DFT results

FePt [Fddd] | DFT-LDA (remark: another spin order may be lower) | total magnetic moment: 3.20 μB per formula unit
Zr3Co8Ga [R3m] | DFT (r2SCAN) | magnetic moment per formula unit: 9.32 μB
BaMn2PBi [I4mm, tetragonal] | DFT (r2SCAN) (remark: not the ground state) | magnetic moment: 4.67 μB/formula unit
FeNi3N [Pm-3m] | DFT (PBE) | total magnetic moment: 0.00 μB per formula unit
Y2SeS [R3m] | DFT (r2SCAN) | net magnetic moment: 0.00 μB/formula unit
Ga5PtHf [P4/mmm, tetragonal] | DFT (r2SCAN) | net magnetic moment: 0.00 μB per formula unit
MgSr2Li [Pm-3m, cubic] | DFT (r2SCAN) | magnetic moment: 0.00 μB/formula unit
BiCs3S4 [R3c, rhombohedral] | DFT (r2SCAN) | net magnetic moment: 0.00 μB/formula unit